Simulation summary

Zn2VN3 (Cmc21), C_N, site 4a at 0 0.35 0.85 by r²SCAN with HSE06 band edges → zero phonon line (electron capture at charge 0) 1.41 eV, relaxation energy (electron capture at charge 0) 0.22 eV, mean phonon energy (electron capture at charge 0) 65 meV, emission peak if radiative (electron capture at charge 0) 1.19 eV
aragonite-type PrBO3, Vac_B by r²SCAN with HSE06 band edges → zero phonon line (electron capture at charge -2) 3.40 eV, relaxation energy (electron capture at charge -2) 1.27 eV, mean phonon energy (electron capture at charge -2) 52 meV, lower bound on the Huang Rhys factor (electron capture at charge -2) 24.6, classical barrier to nonradiative capture (electron capture at charge -2) 0.90 eV, emission peak if radiative (electron capture at charge -2) 2.13 eV
Sr3GeO5 (P4/ncc), Al_Ge by r²SCAN with HSE06 band edges (remark: further charges may be stable) → zero phonon line (electron capture at charge 0) 3.55 eV, relaxation energy (electron capture at charge 0) 1.02 eV, mean phonon energy (electron capture at charge 0) 38 meV, lower bound on the Huang Rhys factor (electron capture at charge 0) 27.3, classical barrier to nonradiative capture (electron capture at charge 0) 1.56 eV, emission peak if radiative (electron capture at charge 0) 2.53 eV
ordered Mg0.5Zn0.5S (Pmc21), Li_Mg by r²SCAN with HSE06 band edges → zero phonon line (electron capture at charge 0) 3.08 eV, relaxation energy (electron capture at charge 0) 0.67 eV, mean phonon energy (electron capture at charge 0) 29 meV, lower bound on the Huang Rhys factor (electron capture at charge 0) 23.4, classical barrier to nonradiative capture (electron capture at charge 0) 2.17 eV, emission peak if radiative (electron capture at charge 0) 2.41 eV
GeSiS3 (P21/c), F on S's site, site 4e at 0.05 0.66 0.9 by r²SCAN+rVV10 with HSE06 band edges (remark: further charges may be stable) → zero phonon line (hole capture at charge -1) 1.91 eV, relaxation energy (hole capture at charge -1) 1.18 eV, mean phonon energy (hole capture at charge -1) 24 meV, classical barrier to nonradiative capture (hole capture at charge -1) 0.11 eV, emission peak if radiative (hole capture at charge -1) 0.73 eV, emission width at 300 K (hole capture at charge -1) 0.60 eV
Sr2ScGaO5 (Ima2), Eu_Sr by r²SCAN with HSE06 band edges → zero phonon line (hole capture at charge 0) 2.54 eV, relaxation energy (hole capture at charge 0) 0.84 eV, mean phonon energy (hole capture at charge 0) 48 meV, lower bound on the Huang Rhys factor (hole capture at charge 0) 17.4, classical barrier to nonradiative capture (hole capture at charge 0) 0.86 eV, emission peak if radiative (hole capture at charge 0) 1.70 eV
periclase (MgO), S_O by HSE06 hybrid DFT (remark: further charges may be stable) → zero phonon line (electron capture at charge +1) 5.89 eV, relaxation energy (electron capture at charge +1) 0.95 eV, mean phonon energy (electron capture at charge +1) 73 meV, lower bound on the Huang Rhys factor (electron capture at charge +1) 13.1, classical barrier to nonradiative capture (electron capture at charge +1) 6.42 eV, emission peak if radiative (electron capture at charge +1) 4.94 eV
La2MoO6 (I41/acd), Mo_i by r²SCAN with HSE06 band edges → zero phonon line (electron capture at charge +6) 2.16 eV, relaxation energy (electron capture at charge +6) 0.67 eV, mean phonon energy (electron capture at charge +6) 59 meV, lower bound on the Huang Rhys factor (electron capture at charge +6) 11.2, classical barrier to nonradiative capture (electron capture at charge +6) 0.83 eV, emission peak if radiative (electron capture at charge +6) 1.49 eV
In2(CN2)3 (R-3c), Si_N by r²SCAN with HSE06 band edges (remark: further charges may be stable) → zero phonon line (hole capture at charge -1) 2.06 eV, relaxation energy (hole capture at charge -1) 0.72 eV, mean phonon energy (hole capture at charge -1) 67 meV, lower bound on the Huang Rhys factor (hole capture at charge -1) 10.7, classical barrier to nonradiative capture (hole capture at charge -1) 0.63 eV, emission peak if radiative (hole capture at charge -1) 1.34 eV
InAl2Sb3 (Cc), Sb_In by r²SCAN+rVV10 with HSE06 band edges (remark: further charges may be stable) → zero phonon line (electron capture at charge +1) 0.87 eV, relaxation energy (electron capture at charge +1) 0.12 eV, mean phonon energy (electron capture at charge +1) 24 meV, lower bound on the Huang Rhys factor (electron capture at charge +1) 4.9, classical barrier to nonradiative capture (electron capture at charge +1) 1.18 eV, emission peak if radiative (electron capture at charge +1) 0.75 eV